{"compound": "Fr₂BiCuCl₆", "space_group": "Fm3̄m", "method": "r2SCAN+rVV10", "mean electron mass [m_e]": 0.40}
{"compound": "As₂P", "space_group": "P1", "method": "r2SCAN meta-GGA", "mean electron mass [m_e]": 0.28}
{"compound": "BNH2", "space_group": "P43212", "system": "at 2 GPa", "method": "r2SCAN+D3(BJ)", "mean electron mass [m_e]": 1.33}
{"compound": "(ClO2)SbF6", "space_group": "P2/c", "method": "r2SCAN+rVV10", "mean electron mass [m_e]": 3.70}
{"compound": "BaCoCr₂O₈", "space_group": "C2/m", "method": "r2SCAN+U", "mean electron mass [m_e]": 2.00}
{"compound": "Cs₄Na₂AsP", "space_group": "P6̄m2", "method": "DFT (PBEsol)", "mean electron mass [m_e]": 0.16}
{"compound": "In₂AlGaSbAs₃", "space_group": "Cm", "method": "r2SCAN meta-GGA", "remark": "doubtful: the gap is so narrow that the bands may be inverted", "mean electron mass [m_e]": 0.03}
{"compound": "K₃Lu(PO₄)₂", "space_group": "P2₁/m", "method": "r2SCAN meta-GGA", "mean electron mass [m_e]": 0.52}